Crystal; Theory; Remark; Result
Ir(100)/GaSb(100); r2SCAN+rVV10 with HSE06 band edges; this method failed a lab check: a barrier's change between two metals on one substrate; "n-type barrier height 0.680 eV; p-type barrier height -0.0652 eV"
Nb(110)/InPO4(112); r2SCAN+rVV10 with HSE06 band edges; this method failed a lab check: a barrier's change between two metals on one substrate; "n-type barrier height 0.394 eV; p-type barrier height 4.13 eV"
TiSi2(010) (Cmcm)/CaS(100); r2SCAN+rVV10 with HSE06 band edges; this method failed a lab check: a barrier's change between two metals on one substrate; "n-type barrier height 0.85 eV; p-type barrier height 2.54 eV"
GaN–Be0.6Ta0.4O1.6 interface; r2SCAN with hybrid band edges; "a learned potential made the glass; this method failed a lab check: barrier for electrons"; conduction band offset (Be0.6Ta0.4O1.6 minus GaN) 1.809 eV